DFT results

1. ErZrSb in I4/mmm: r²SCAN bare Drude plasma energy 3.42 eV, smallest principal Drude plasma energy ħω_p 2.72 eV, lowest plasmon energy 16.31 eV, solar absorptivity of the opaque material 50 %, VLT (10 nm film) 33 %, hyperbolic window width 0.00 eV